Computed values

HSE06 run on Zn3TeS2 (space group Cc), nitrogen substituting for tellurium finished: acceptor ionization energy (0/-1) = 0.07 eV, acceptor level (0/-1) below Ec = 2.50 eV
r2SCAN with HSE06 band edges run on cubic perovskite BZO, interstitial oxygen (remark: further charges may be stable) finished: transition level (0/-2) above Ev = 2.54 eV, transition level (0/-2) below Ec = 2.15 eV
HSE06 run on zirconium(IV) nitride (Zr3N4) (space group Pnma), interstitial nitrogen (remark: further charges may be stable) finished: transition level (+3/+1) above Ev = 0.48 eV, transition level (+3/+1) below Ec = 1.51 eV, transition level (+1/-1) above Ev = 1.10 eV, transition level (+1/-1) below Ec = 0.88 eV, transition level (-1/-3) above Ev = 1.88 eV, transition level (-1/-3) below Ec = 0.11 eV
HSE06 run on quartz (silicon dioxide) (space group P3221), complex of hafnium substituting for silicon and magnesium substituting for silicon finished: double acceptor level (-1/-2) above Ev = 3.62 eV, double acceptor level (-1/-2) below Ec = 4.16 eV
r2SCAN with HSE06 band edges run on trirutile zinc antimonate, fluorine substituting for oxygen, Wyckoff 8j, x = 0.3, y = 0.3, z = 0.33 (remark: further charges may be stable) finished: donor level (+1/0) above Ev = 2.74 eV, donor ionization energy (+1/0) = 0.02 eV
r²SCAN run on monoclinic gallium(III) oxide, complex of sulfur substituting for oxygen and interstitial oxygen (remark: S_O–O_i(+2) has rearranged away from the named sites) finished: transition level (+2/0) above Ev = 1.30 eV
r²SCAN run on α-aluminum oxide, complex of calcium substituting for aluminum and an aluminum-site vacancy (remark: Ca_Al–v_Al(0) can rearrange into a lower defect; Ca_Al–v_Al(-1) can rearrange into a lower defect; Ca_Al–v_Al can rearrange into a lower defect) finished: acceptor ionization energy (0/-1) = 0.99 eV
HSE06 run on In(SeO3)(OH) (space group P-1), magnesium substituting for indium, Wyckoff site 2i, x = 0.31, y = 0.69, z = 0.49 finished: double donor level (+2/+1) above Ev = 0.29 eV, double donor level (+2/+1) below Ec = 4.88 eV, transition level (+1/-1) above Ev = 1.04 eV, transition level (+1/-1) below Ec = 4.12 eV